Computed values

With HSE, we obtain for substitutional carbon paired with a silicon vacancy in diamond cubic Si (Fd-3m, cubic) (remark: the host may rearrange around v_Si(-2)) a pairing energy for E_F at the CBM (isolated defects minus complex) of 0.46 eV.

Calculations on a rhenium atom occupying a tungsten lattice site paired with a selenium monovacancy in 2H-WSe₂ with r²SCAN (remark: the donor level of Re_W is probably too deep) yield a pairing energy for Re_W• + V_Se× ⇌ (Re_W-V_Se)• (isolated defects minus complex) of 0.02 eV, a pairing energy for Re_W× + V_Se× ⇌ (Re_W-V_Se)× (isolated defects minus complex) of 0.75 eV and a pairing energy for Re_W× + V_Se′ ⇌ (Re_W-V_Se)′ (isolated defects minus complex) of 0.89 eV.

With r²SCAN, we obtain for an aluminum atom occupying a magnesium lattice site paired with a boron atom occupying a magnesium lattice site in B1 MgO (remark: Al_Mg–B_Mg(-1) has rearranged away from the named sites; Al_Mg–B_Mg can rearrange into a lower defect; some electrons of B_Mg(-2) may be the host's own) a pairing energy for Al_Mg• + B_Mg′′ ⇌ (Al_Mg-B_Mg)′ (isolated defects minus complex) of 1.51 eV.

Calculations on a sulfur atom occupying an oxygen lattice site paired with a hafnium monovacancy in m-HfO₂ with HSE (remark: S_O–v_Hf can rearrange into a lower defect; v_Hf(-4) may not be converged) yield a pairing energy for E_F at the CBM (isolated defects minus complex) of 1.83 eV.

Calculations on a boron atom occupying an aluminum lattice site paired with a lithium atom occupying an aluminum lattice site in wurtzite AlN with r²SCAN (remark: the host may rearrange around B_Al–Li_Al(+1)) yield a pairing energy for B_Al• + Li_Al× ⇌ (B_Al-Li_Al)• (isolated defects minus complex) of 0.62 eV.

With HSE, we obtain for an oxygen monovacancy paired with a zirconium monovacancy in baddeleyite (ZrO₂) (remark: v_Zr can rearrange into a lower defect) a pairing energy for V_O•• + V_Zr′′′′ ⇌ (V_O-V_Zr)′′ (isolated defects minus complex) of 3.06 eV and a pairing energy for V_O• + V_Zr′′′′ ⇌ (V_O-V_Zr)′′′ (isolated defects minus complex) of 1.76 eV.

With HSE, we obtain for substitutional bismuth paired with substitutional bismuth in Ge-I a pairing energy for E_F at the VBM (isolated defects minus complex) of -0.35 eV, a pairing energy for E_F at midgap (isolated defects minus complex) of -0.35 eV, a pairing energy for E_F at the CBM (isolated defects minus complex) of 0.24 eV and a pairing energy for neutral defects (isolated defects minus complex) of 0.24 eV.

With r²SCAN, we obtain for La on Zr's site next to Sc on Hf's site in HfZrO4 (Pc) (an ordered alloy) (remark: the host may rearrange around La_Zr–Sc_Hf(+1); the host may rearrange around La_Zr(+1)) a pairing energy for La_Zr• + Sc_Hf× ⇌ (La_Zr-Sc_Hf)• (isolated defects minus complex) of 0.67 eV.

With r²SCAN, we obtain for the fluorine interstitial paired with the fluorine interstitial in c-In₂O₃ (remark: F_i–F_i(0) can rearrange into a lower defect; F_i–F_i can rearrange into a lower defect; F_i can rearrange into a lower defect) a pairing energy for Fᵢ× + Fᵢ× ⇌ (Fᵢ-Fᵢ)× (isolated defects minus complex) of 0.11 eV.

With r²SCAN, we obtain for a lanthanum atom occupying a hafnium lattice site paired with a titanium atom occupying a hafnium lattice site in HfSiO₄ (I4₁/amd, tetragonal) a pairing energy for La_Hf• + Ti_Hf× ⇌ (La_Hf-Ti_Hf)• (isolated defects minus complex) of 0.21 eV, a pairing energy for La_Hf× + Ti_Hf× ⇌ (La_Hf-Ti_Hf)× (isolated defects minus complex) of 0.21 eV, a pairing energy for La_Hf′ + Ti_Hf× ⇌ (La_Hf-Ti_Hf)′ (isolated defects minus complex) of 0.06 eV, a pairing energy for La_Hf′ + Ti_Hf′ ⇌ (La_Hf-Ti_Hf)′′ (isolated defects minus complex) of -0.22 eV and a pairing energy for La_Hf′ + Ti_Hf′′ ⇌ (La_Hf-Ti_Hf)′′′ (isolated defects minus complex) of -0.43 eV.

With HSE, we obtain for a vacancy of B next to interstitial H in BN (F-43m) a pairing energy for V_B× + Hᵢ• ⇌ (V_B-Hᵢ)• (isolated defects minus complex) of 3.61 eV, a pairing energy for V_B′ + Hᵢ• ⇌ (V_B-Hᵢ)× (isolated defects minus complex) of 5.50 eV and a pairing energy for V_B′′ + Hᵢ• ⇌ (V_B-Hᵢ)′ (isolated defects minus complex) of 6.45 eV.

Calculations on a silicon atom occupying a zinc lattice site paired with an oxygen monovacancy in wurtzite ZnO with HSE (remark: Si_Zn–v_O(+4) may not be converged) yield a pairing energy for Si_Zn•• + V_O•• ⇌ (Si_Zn-V_O)•••• (isolated defects minus complex) of -1.64 eV.

With HSE, we obtain for Li on Ga's site next to interstitial F in wurtzite GaN (P63mc) (remark: Li_Ga–F_i(0) can rearrange into a lower defect; Li_Ga–F_i can rearrange into a lower defect; F_i can rearrange into a lower defect) a pairing energy for neutral defects (isolated defects minus complex) of 2.57 eV.

Calculations on Si on C's site next to interstitial F in 4H-SiC (P63mc) with HSE yield a pairing energy for E_F at the VBM (isolated defects minus complex) of 2.43 eV, a pairing energy for E_F at midgap (isolated defects minus complex) of 0.29 eV, a pairing energy for E_F at the CBM (isolated defects minus complex) of 0.29 eV and a pairing energy for neutral defects (isolated defects minus complex) of 1.50 eV.

Calculations on an aluminum atom occupying a germanium lattice site paired with an oxygen monovacancy in α-quartz GeO₂ with r²SCAN yield a pairing energy for Al_Ge′ + V_O•• ⇌ (Al_Ge-V_O)• (isolated defects minus complex) of 1.60 eV, a pairing energy for Al_Ge′ + V_O• ⇌ (Al_Ge-V_O)× (isolated defects minus complex) of 1.35 eV and a pairing energy for Al_Ge′ + V_O× ⇌ (Al_Ge-V_O)′ (isolated defects minus complex) of -0.41 eV.

With HSE, we obtain for a nitrogen atom occupying an arsenic lattice site paired with the lithium interstitial in zinc-blende GaAs a pairing energy for E_F at the VBM (isolated defects minus complex) of -0.22 eV, a pairing energy for E_F at midgap (isolated defects minus complex) of -0.22 eV and a pairing energy for neutral defects (isolated defects minus complex) of -0.22 eV.

Calculations on a germanium monovacancy paired with a silicon monovacancy in zinc-blende Si₀.₅Ge₀.₅ (F-43m, cubic) (ordered arrangement of the alloy atoms) with HSE (remark: v_Ge–v_Si can rearrange into a lower defect; v_Ge(-1) can rearrange into a lower defect) yield a pairing energy for E_F at midgap (isolated defects minus complex) of 1.91 eV.

With PBE0, we obtain for Ca on Al's site next to N on O's site in alpha-Al2O3 (R-3c) a pairing energy for Ca_Al′ + N_O• ⇌ (Ca_Al-N_O)× (isolated defects minus complex) of 1.17 eV, a pairing energy for Ca_Al′ + N_O× ⇌ (Ca_Al-N_O)′ (isolated defects minus complex) of 0.15 eV and a pairing energy for Ca_Al′ + N_O′ ⇌ (Ca_Al-N_O)′′ (isolated defects minus complex) of -1.08 eV.

With HSE, we obtain for a beryllium atom occupying a boron lattice site paired with an arsenic monovacancy in cubic BAs (remark: Be_B–v_As(-1) can rearrange into a lower defect; Be_B–v_As can rearrange into a lower defect; v_As(-1) can rearrange into a lower defect) a pairing energy for E_F at the CBM (isolated defects minus complex) of 0.48 eV.

Calculations on a carbon atom occupying an oxygen lattice site paired with a lithium atom occupying a gallium lattice site in monoclinic Ga₂O₃ with HSE (remark: C_O–Li_Ga(+4) has rearranged away from the named sites; C_O(+5) may not be converged) yield a pairing energy for Fermi level at the host's own trapped hole's level (isolated defects minus complex) of 6.00 eV.

With r²SCAN, we obtain for O on C's site next to O on C's site in C (Fd-3m) a pairing energy for O_C• + O_C• ⇌ (O_C-O_C)•• (isolated defects minus complex) of 4.19 eV, a pairing energy for O_C× + O_C• ⇌ (O_C-O_C)• (isolated defects minus complex) of 4.72 eV, a pairing energy for O_C× + O_C× ⇌ (O_C-O_C)× (isolated defects minus complex) of 4.64 eV, a pairing energy for O_C′ + O_C× ⇌ (O_C-O_C)′ (isolated defects minus complex) of 4.60 eV and a pairing energy for O_C′ + O_C′ ⇌ (O_C-O_C)′′ (isolated defects minus complex) of 3.73 eV.

Calculations on a fluorine atom occupying an oxygen lattice site paired with a nitrogen atom occupying an oxygen lattice site in rutile SnO₂ (P4₂/mnm, tetragonal) with r²SCAN (remark: F_O–N_O(+6) can rearrange into a lower defect; F_O–N_O(+6) may not be converged; the host may rearrange around F_O–N_O(+6); N_O(+5) can rearrange into a lower defect; N_O(+5) may not be converged; the host may rearrange around N_O(+5)) yield a pairing energy for F_O• + N_O••••• ⇌ (F_O-N_O)•••••• (isolated defects minus complex) of -1.24 eV.

With HSE, we obtain for a chlorine atom occupying an oxygen lattice site paired with the hydrogen interstitial in cuprite (Cu₂O) (remark: the host may rearrange around Cl_O(-1)) a pairing energy for Cl_O′ + Hᵢ× ⇌ (Cl_O-Hᵢ)′ (isolated defects minus complex) of 1.09 eV.

Calculations on a germanium atom occupying a silicon lattice site paired with a tin atom occupying a silicon lattice site in alpha-quartz SiO₂ (P3₂21, trigonal) with PBE0 (remark: the host may rearrange around Ge_Si–Sn_Si(-2); a lower state of Ge_Si–Sn_Si(-2) may be missing) yield a pairing energy for Ge_Si′ + Sn_Si′ ⇌ (Ge_Si-Sn_Si)′′ (isolated defects minus complex) of 0.87 eV.